triclinic Cd4Hf3SnO12 (space group P-1) was studied in N12-SX, where its calculated bandgap equals 3.9 eV.